[DFT (r2SCAN)] In5Al3As4Sb4 (R3m), Ge substituting for Sb (site 4 of 4), 1 in 12: unit-cell edge length a = 4.343 Å, lattice parameter c = 85.87 Å, average distance from the impurity site to the 4 nearest atoms = 2.510 Å, per-atom volume change ΔV/V0 = -1.224 %
[DFT (r2SCAN)] Cr4SbSe8 (R-3m, rhombohedral): electron occupation of the 3d subshell per chromium atom = 4.8, EF-referenced center of mass of the occupied Cr 3d partial DOS = -2.06 eV, electron occupation of the 5s subshell per antimony atom = 1.9, EF-referenced center of mass of the occupied Sb 5s partial DOS = -8.96 eV, electron occupation of the 5p subshell per antimony atom = 2.3, electron occupation of the 4p subshell per selenium atom = 4.5
[DFT (r2SCAN)] FrAu (Fm-3m): net magnetization = 0.0 μ_B/atom
[DFT (r2SCAN)] Tb4CuS3 (R-3m) (remark: 4f moments left out): net magnetization = 0.0 μ_B/atom
[DFT (r2SCAN)] Sr2TiSnO6 (C2/m, monoclinic): Fröhlich coupling constant α for electrons = 2.36, binding energy of the electron polaron = 180 meV, hole Fröhlich coupling constant = 3.81, polaron binding energy Ep (holes) = 297 meV
[r2SCAN+rVV10 shifted to the HSE06 gap] Na2CeAs2 (P-3m1): theoretical offset of the absorption onset above the band gap = 0.46 eV, absorption threshold for vertical transitions at α = 10 μm⁻¹ = 1.70 eV, 589 nm absorption coefficient due to k-conserving transitions = 22 per μm, maximum theoretical PV efficiency for a 0.5-micrometer-thick absorber (direct absorption only) = 19.8 %
[MACE-MPA-0 (machine-learned potential)] Hf2Mo (P4/mmm): C44 = 33.58 GPa, Hill-averaged Poisson ratio = 0.367, longitudinal sound speed in the polycrystalline material = 3.719 km s⁻¹, S-wave velocity of the polycrystalline material = 1.702 km s⁻¹, elastic Debye temperature θD = 210.9 K
[DFT (r2SCAN)] SrMg2Hf2O7 (I4/mmm, tetragonal): Mg quadrupolar coupling constant CQ (absolute value) = 7.70 MHz, highest-frequency Mg NQR line = 2.31 MHz, principal EFG component Vzz at the Hf site = 0.62 ×10²¹ V/m², EFG asymmetry parameter η at the Hf site = 0.00, Hf quadrupolar coupling constant CQ (absolute value) = 50.2 MHz, highest-frequency Hf NQR line = 10.8 MHz